Simulation summary

crystal	symmetry	functional	result
F6HgNaRb	P312	r²SCAN+SOC	conventional cell volume 174.1 Å³; number of formula units Z 1
AgCu4Zn5	P4/mmm	DFT-r2SCAN	conventional cell volume (10 atoms) 130.5 Å³; volume per atom 13.05 Å³
Sr3InN	Pm-3m	DFT-r2SCAN	conventional cell volume 147.3 Å³; number of formula units Z 1
Ga2Mg3Pd4	P-3m1	r²SCAN+SOC	conventional cell volume (9 atoms) 138.7 Å³; volume per atom 15.41 Å³
HfSe8Ti2Zr	C222	DFT-r2SCAN	conventional cell volume 599.9 Å³; number of formula units Z 2
HfMoSi	P-62m	DFT-PBEsol	conventional cell volume 145.2 Å³; number of formula units Z 3; volume per atom 16.13 Å³
HfOs2	P6_3/mmc	DFT-PBE	conventional cell volume (Z = 4) 201.4 Å³; volume per atom 16.78 Å³
CuFe	R-3m	EAM (force field)	conventional cell volume (hexagonal axes, Z = 3) 71.09 Å³